Calculated properties

Formula	Space group	Method	⟨V$_{Bader}$⟩(Ba) [Å³]	⟨V$_{Bader}$⟩(Pd) [Å³]	⟨V$_{Bader}$⟩(Au) [Å³]
Ba$_2$PdAu	P4/mmm	r²SCAN	26.8	33.2	34.2